Calculated properties

formula	symmetry	system	method	result
alpha-BeSO4	-	biaxial ε_∥ = +1%, (001) plane	GGA-PBE	calculated lowest direct band-gap energy E_dir 7.213 eV
Li2MnO2	P42/nmc	-	r²SCAN	calculated density 3.35 g/cm^3; cohesive energy E_c 4.36 eV atom⁻¹